First-principles data

cubic SrF2(111) on a SiO2(001) [P41212] substrate / r2SCAN+rVV10 with HSE06 band edges / Ev(film) - Ev(substrate): -0.65 eV / Ec(film) - Ec(substrate): 0.87 eV
orthorhombic ZnGeN2(100) on a hexagonal GaN(10-10) substrate / r2SCAN+rVV10 with HSE06 band edges / Ev(film) - Ev(substrate): -0.0840 eV / Ec(film) - Ec(substrate): -0.0191 eV; vs experiment: the interface of GaN with ZnGeN2: valence band offset = 1.55 eV (ZnGeN2's edge is the higher, film, average of Zn 3d and Ge 3d results, XPS)
rhombohedral BaTiO3(11-20) on a tetragonal SnO2(100) substrate, coincidence cell 2 / r2SCAN+rVV10 with HSE06 band edges / Ev(film) - Ev(substrate): 0.506 eV / Ec(film) - Ec(substrate): 1.32 eV
orthorhombic AlGaN2(010) [wurtzite (10-10)] on a zircon-type YVO4(110) substrate / r2SCAN+rVV10 with HSE06 band edges / Ev(film) - Ev(substrate): 2.34 eV / Ec(film) - Ec(substrate): 2.27 eV
I41/a CaWO4(001) on P21/m HfS3(001) / r2SCAN+rVV10 with HSE06 band edges / Ev(film) - Ev(substrate): -1.80 eV / Ec(film) - Ec(substrate): 1.84 eV
trigonal SrSb2O6(11-20) on a cubic ThO2(111) substrate / r2SCAN+rVV10 with HSE06 band edges / Ev(film) - Ev(substrate): -0.491 eV / Ec(film) - Ec(substrate): -1.67 eV
rhombohedral BaTiO3(11-20) on a cubic SiGe(110) substrate / r2SCAN+rVV10 with HSE06 band edges / Ev(film) - Ev(substrate): -3.47 eV / Ec(film) - Ec(substrate): -0.81 eV
cubic InP(100) on a tetragonal ZnSnAs2(100) substrate, coincidence cell 2 / HSE06 hybrid DFT (remark: not checked against measurements) / Ev(film) - Ev(substrate): -0.55 eV / Ec(film) - Ec(substrate): 0.18 eV
tetragonal Ba3SiO5(112) on a cubic CdSe(110) substrate / r2SCAN+rVV10 with HSE06 band edges / Ev(film) - Ev(substrate): 0.45 eV / Ec(film) - Ec(substrate): 3.99 eV
SnSe(010) [Cmcm] on a tetragonal CsN3(112) substrate / r2SCAN+rVV10 with HSE06 band edges / Ev(film) - Ev(substrate): 1.57 eV / Ec(film) - Ec(substrate): -3.34 eV
rhombohedral CaPtF6(01-12) on a PuBr3-type DyCl3(021) substrate / r2SCAN+rVV10 with HSE06 band edges (remark: 4f levels left out) / Ev(film) - Ev(substrate): -1.26 eV / Ec(film) - Ec(substrate): -1.40 eV
β-BaO2H2(011) on a rhombohedral CuRhO2(10-14) substrate / r2SCAN+rVV10 with HSE06 band edges / Ev(film) - Ev(substrate): -1.23 eV / Ec(film) - Ec(substrate): 2.96 eV
cubic GaAs(111)B on an orthorhombic PbBr2(001) substrate / r2SCAN+rVV10 with HSE06 band edges / Ev(film) - Ev(substrate): 2.07 eV
pyrochlore La2Sn2O7(100) on a tetragonal K2HgO2(001) substrate / r2SCAN+rVV10 with HSE06 band edges / Ev(film) - Ev(substrate): 0.219 eV / Ec(film) - Ec(substrate): 1.37 eV
wolframite-type ZnWO4(010) on a tetragonal SnO2(100) substrate / r2SCAN+rVV10 with HSE06 band edges / Ev(film) - Ev(substrate): 0.0917 eV / Ec(film) - Ec(substrate): 1.59 eV
P63/mmc BaAgP(10-10) on P4/nmm AcOBr(001) / r2SCAN+rVV10 with HSE06 band edges / Ev(film) - Ev(substrate): 4.28 eV / Ec(film) - Ec(substrate): -0.17 eV